crystal & space group & functional & remark & result \\
\hline
Ga2GeSb & Amm2 & r²SCAN+rVV10 & - & net spin moment 0.00 μB per atom \\
Al1 Mo2 Ti1 & F-43m & r²SCAN & - & spectral reflectance R(λ) at 450 nm 56 %; spectral reflectance R(λ) at 550 nm 55 %; spectral reflectance R(λ) at 633 nm 54 %; spectral reflectance R(λ) at 650 nm 55 % \\
O6 Se2 V1 & P21/c & r²SCAN+U & - & electron effective mass for density of states calculations 1.3 m0; effective density of states in the conduction band at 300 K 3.8e+19 cm^-3; spacing of the two lowest conduction bands in the spin channel of the CBM 0.10 eV; energy distance to the bottom of the conduction band of opposite spin 0.76 eV; effective mass (holes) 3.1 m0; m*_DOS,h 3.9 m0 \\
ScCoAl5 & P4/mmm & GGA-PBEsol & - & formation enthalpy -0.50 eV/atom \\
Cu2CoSiS4 & I-42m & r²SCAN & - & rate of change of the band gap with pressure -15.2 meV/GPa; calculated change in band gap per unit volumetric strain 1.35 eV; calculated slope of the minimum direct gap vs. ln(V/V0) 0.40 eV; normalized volume derivative of the magnetic moment, (V/M)(dM/dV) 0.21; inverse volume compressibility 88.5 GPa \\
Cs3 In3 O16 P4 & C2/c & r²SCAN & - & average Bader volume per Cs atom 35.9 Å^3; average Bader volume per In atom 11.8 Å^3; average Bader volume per P atom 2.9 Å^3; average Bader volume per O atom 16.0 Å^3 \\
Ca1 P2 Si1 & I-42d & r²SCAN & - & electron effective mass for density of states calculations 1.6 m0; effective density of states in the conduction band at 300 K 4.9e+19 cm^-3; energy separation to the next conduction band 0.24 eV; effective mass (holes) 0.46 m0; m*_DOS,h 0.48 m0; valence band effective density of states Nv at 300 K 8.3e+18 cm^-3 \\
Pnma Cr3C2(100) on Pnma SrSnO3(010) & - & r²SCAN+rVV10 & this method failed a lab check: work of separation & ideal work of separation 3.01 J/m2 \\